Calculations on In2AsP in P-4m2 with r2SCAN+rVV10 yield an electron density of states mass of 0.045 m_e, an effective density of conduction states at 300 K of 2.4e+17 per cm³, a distance to the next conduction band of 1.21 eV, a hole mass of 0.45 m_e, a hole density of states mass of 1.2 m_e and an effective density of valence states at 300 K of 3.2e+19 per cm³. Calculations on ZrTeO5 in C2/c with DFT-r2SCAN yield an electron density of states mass of 0.59 m_e, an effective density of conduction states at 300 K of 1.1e+19 per cm³, a distance to the next conduction band of 1.86 eV, a hole mass of 2.1 m_e, a hole density of states mass of 2.2 m_e and an effective density of valence states at 300 K of 8.3e+19 per cm³.